{"compound": "orthorhombic Y5Pd2In4", "space_group": "No. 55", "method": "r2SCAN", "volume of the conventional unit cell (Z = 2) [Å³]": 536.4}
{"compound": "rhombohedral Hf3FeCo8", "space_group": "No. 160", "method": "r2SCAN", "volume of the conventional unit cell (hexagonal axes, Z = 3) [Å³]": 473.0}
{"compound": "tetragonal CaHg2Tl", "space_group": "No. 123", "method": "r2SCAN", "volume of the conventional unit cell [Å³]": 103.8, "number of formula units Z": 1}
{"compound": "PbCoC2O6", "space_group": "R-3m", "method": "PBEsol", "volume of the conventional unit cell (hexagonal axes, Z = 3) [Å³]": 342.7}
{"compound": "CaAgZnSi2", "space_group": "C2", "method": "r2SCAN", "volume of the conventional unit cell [Å³]": 552.6, "number of formula units Z": 6}
{"compound": "Pb2Zr2N3F3", "space_group": "Pmmm", "method": "LDA", "volume of the conventional unit cell (10 atoms) [Å³]": 143.9, "volume per atom [Å³]": 14.39}
{"compound": "KH2AsO4", "space_group": "Fdd2", "method": "r2SCAN", "volume of the conventional unit cell (64 atoms) [Å³]": 835.2, "volume per atom [Å³]": 13.05}
{"compound": "monoclinic TiSn3S4Te3Se", "space_group": "No. 8", "method": "PET-OMat-S (machine-learned potential)", "volume of the conventional unit cell (24 atoms) [Å³]": 694.6, "volume per atom [Å³]": 28.94}
{"compound": "orthorhombic CaMgRh2O2", "space_group": "No. 69", "method": "SevenNet-l3i5 (machine-learned potential)", "remark": "doubtful: it relaxed to a cell whose proportions differ from the given one's by over 8%", "volume of the conventional unit cell (Z = 8) [Å³]": 729.2}
{"compound": "orthorhombic MnFe5Co6", "space_group": "No. 71", "method": "r2SCAN", "volume of the conventional unit cell (24 atoms) [Å³]": 276.0}
{"compound": "TaPtSe2Te2", "space_group": "Pm", "method": "optB88-vdW", "volume of the conventional unit cell [Å³]": 155.1, "number of atoms in the cell": 6}
{"compound": "monoclinic ZrTiNb4N6", "space_group": "No. 5", "method": "PET-OMAD-S (machine-learned potential)", "volume of the conventional unit cell [Å³]": 252.7, "number of formula units Z": 2, "volume per atom [Å³]": 10.53}
{"compound": "orthorhombic V72CrGe23N24", "space_group": "No. 42", "method": "r2SCAN", "volume of the conventional unit cell (480 atoms) [Å³]": 5654}
{"compound": "monoclinic NaLiSc2F8", "space_group": "No. 10", "method": "PBE", "volume of the conventional unit cell (12 atoms) [Å³]": 145.5}
{"compound": "monoclinic Ba2LaSbO6", "space_group": "No. 12", "method": "PBE", "volume of the conventional unit cell [Å³]": 330.2, "number of atoms in the cell": 20}
{"compound": "Zr4Mo3Re3Tc2", "space_group": "P4/mmm", "method": "r2SCAN", "volume of the conventional unit cell (Z = 1) [Å³]": 202.9}